DFT results

* Zr4AlGa (space group I422): DFT-HSE06 calculated VBM–CBM gap 0.00 eV
* KBi(C$_{2}$O$_{4}$)$_{2}$·5H$_{2}$O (space group Fdd2): r2SCAN+rVV10 modulus of rigidity 10.0 GPa, elastic modulus 27.8 GPa, Poisson ratio (ν) 0.38, theoretical density 2.87 g/cm3, modulus of hydrostatic compression 38.7 GPa, A^U 4.4
* Au (111)–Pd$_{2}$Si (11$\bar{2}$1) (Fe2P structure) interface: r2SCAN+rVV10 work of separation 2.35 J m⁻², min(W$_{sep}$, 2γ_metal) 2.35 J m⁻², Young's contact angle 23 °, interface spacing 1.96 Å
* Pb2 Te3 (space group C2/c): r2SCAN shifted to the HSE06 gap + SOC calculated absorption edge offset above E$_{g}$ 0.11 eV, direct absorption onset at α = 10 μm⁻¹ 1.16 eV, linear absorption coefficient (direct transitions, 589 nm) 57 per μm, ideal solar cell efficiency for a 0.5 μm thick absorber with direct absorption only 13.7 %
* ordered Mg$_{0.125}$Zn$_{0.875}$O (space group Cm): DFT-r2SCAN calculated VBM–CBM gap 1.54 eV
* O8 P2 Rb1 W1 (space group P2$_{1}$/c): DFT-HSE06 calculated VBM–CBM gap 2.83 eV
* chalcopyrite CuBSe$_{2}$: SOGGA11-X calculated VBM–CBM gap 4.33 eV
* Hf1 Mg1 Pd2 (space group Fm$\bar{3}$m): DFT-r2SCAN calculated VBM–CBM gap 0.00 eV
* R-3m KHoS2(0001) on I222 Ag2BaSnSe4(010): r2SCAN+rVV10 work of separation 0.233 J m⁻², minimum distance across the interface d$_{min}$ 3.34 Å, dipole-induced potential shift at the interface -1.76 eV
* In4 S5 (space group R$\bar{3}$m): DFT-r2SCAN calculated VBM–CBM gap 0.00 eV [lab value: In4 S5 (phase not stated): band gap 0.9 eV (single crystal, 293 K, p-type, from half-maximum of long-wavelength photoresponse edge, photoconductivity spectral edge)]
* A-site-ordered perovskite AgCu$_{3}$V$_{4}$O$_{12}$: DFT-r2SCAN orbital-resolved DOS at E$_{F}$ for Ag 4d (eV⁻¹ per Ag atom) 0.037, orbital-resolved DOS at E$_{F}$ for Cu 3d (eV⁻¹ per Cu atom) 0.26, orbital-resolved DOS at E$_{F}$ for V 3d (eV⁻¹ per V atom) 0.82, orbital-resolved DOS at E$_{F}$ for O 2p (eV⁻¹ per O atom) 0.071
* Au2 Cu1 Y1 (space group Pmmn): r2SCAN+rVV10 net spin moment 0.00 μB/atom
* amorphous Nb62Ti20W11Si7 oxide: r2SCAN+rVV10 (remark: a learned potential made the glass; the cells have voids) longitudinal sound velocity 4.43 km/s, transverse speed of sound 2.46 km/s
* S2 Se1 Zn3 (space group I$\bar{4}$m2), -1.5% biaxial strain in the (100) plane, other dimensions held: BLYP+D3(BJ) total energy per atom referenced to zero strain 4.706 meV atom⁻¹, mean in-plane normal stress in the tension-positive convention -2.351 GPa
* Rh (001)–MgO (001) (rock salt structure) interface: r2SCAN+rVV10 (remark: this method failed a lab check: a work of adhesion's change between two substrates) work of separation 1.11 J m⁻², min(W$_{sep}$, 2γ_metal) 1.11 J m⁻², Young's contact angle 130 °
* Al1 Ta1 V6 (space group Amm2): DFT-r2SCAN ΔH$_{f}$ -0.08 eV atom⁻¹
* In1 Pt1 Y4 (space group F$\bar{4}$3m): DFT-r2SCAN volume per atom 27.2 Å³ per atom
* Al5 Zn3 (space group P4/mmm): DFT-r2SCAN reflectivity (450 nm) 88 %, reflectivity (550 nm) 87 %, reflectivity (633 nm) 82 %, reflectivity (650 nm) 81 %
* Cd1 Mg2 Te4 Zn1 (space group C2): DFT-PBEsol m$_{e}$* 0.12 m0
* Re on diamond (001): r2SCAN with HSE06 band edges (remark: this method failed its lab check) n-type barrier height 4.26 eV, p-type barrier height 1.04 eV
* Ag1 Ba1 S1 Sc1 Se2 (space group Cmcm): DFT-r2SCAN B/G 1.78, longitudinal speed of sound 4.20 km/s, shear wave velocity 2.38 km/s, average sound velocity 2.64 km/s, Debye temperature θ$_{D}$ 271 K, κ$_{ph}$,min 0.59 W/m·K
* Mg1 Pt1 Sr1 (space group P4/nmm): DFT-r2SCAN (remark: metallic, and in good metals electrons carry most of the heat) B/G 2.02, longitudinal speed of sound 3.55 km/s, shear wave velocity 1.94 km/s, average sound velocity 2.16 km/s, Debye temperature θ$_{D}$ 221 K, κ$_{ph}$,min 0.49 W/m·K
* Cu3Fe4(PO4)6 (space group P-1): r2SCAN+U formation energy relative to the convex hull 0.0 meV atom⁻¹, theoretical density 4.02 g/cm3
* As1 Hg3 I1 Se4 (space group P6$_{3}$mc): r2SCAN+rVV10 energy offset between the first and second valence bands 0.00 eV
* Hf1 Ir4 Mg1 Zn2 (space group P4/mmm): DFT-r2SCAN resistivity–mean free path product along the worst axis 12.4 ×10⁻¹⁶ Ω m²
* Cu1 Sc1 Se3 Sr1 (space group Pnma): DFT-r2SCAN copper 3d occupation number per atom 9.8, occupied Cu 3d band center relative to the valence band maximum -2.23 eV, scandium 3d occupation number per atom 1.7, selenium 4p occupation number per atom 5.0, occupied Se 4p band center relative to the valence band maximum -3.13 eV
* K2U2HfSe6 (space group C2/m): DFT-HSE06 calculated VBM–CBM gap 0.59 eV
* Ca4CeNp3N8 (space group R-3m): DFT-r2SCAN local magnetic moment on Ce 0.28 Bohr magnetons, local magnetic moment on Np 2.60 Bohr magnetons
* B6 Rh8 Sr3 (space group Fmmm): r2SCAN + SOC (remark: The undoped crystal's own electrons and holes change the coefficient by 10 μV/K or more up to 10²¹ per cm³ at 300 K, up to 10²¹ at 600 K and up to 10²¹ at 900 K, and the second set's often at heavier doping and lower temperature too. Those values, of which some even have their sign reversed, hang on the overlap, and on giving electrons and holes the same relaxation time. r2SCAN can close a real gap. HSE06 gives these bands no gap) relaxation-time-normalized electrical conductivity of the undoped crystal at room temperature 210 ×10¹⁸ per Ω m s, relaxation-time-normalized electrical conductivity of the undoped crystal at 600 K 200 ×10¹⁸ per Ω m s, relaxation-time-normalized electrical conductivity of the undoped crystal at 900 K 200 ×10¹⁸ per Ω m s
* C1 Ge3 Pb2 Sn2 (space group Pmm2): DFT-r2SCAN lowest optical phonon frequency at Γ (imaginary shown as negative) 33.26 cm^-1
* Ca1 In4 Mn1 Se8 (space group R3m): r2SCAN+rVV10 magnitude of C$_{Q}$(Mn) 0.629 MHz, highest pure quadrupole resonance frequency of manganese 0.186 MHz
* Ca(NH3BH3)2(BH4)2 (space group Aea2): r2SCAN+rVV10 conduction-band effective mass along a 0.77 m0, effective mass of electrons along the crystallographic c axis 0.97 m0, electron effective mass m$_{e}$* along the b direction 29 m0